Calculated properties

With Boltzmann equation in r2SCAN, we obtain for YVO4 (space group I41/amd, #141) a mean lattice thermal conductivity in r2SCAN at 600 K of 4.6 W/(m K).